Crystal  Space group  Method  Result
monoclinic Cd2SeTe  C2/m  DFT-PBEsol  cell volume V 396.4 Å³; number of formula units Z 4
orthorhombic BaPd  Cmcm  DFT-PBEsol  volume of the unit cell 231.2 Å³; number of formula units Z 4
Ti3In2  R-3m  DFT-PBEsol  volume of the conventional unit cell (hexagonal axes, 15 atoms) 274.0 Å³
tetragonal Pd3Sn  I4/mmm  DFT-r2SCAN  unit cell volume 128.0 Å³; number of atoms in the cell 8; volume per atom 16.01 Å³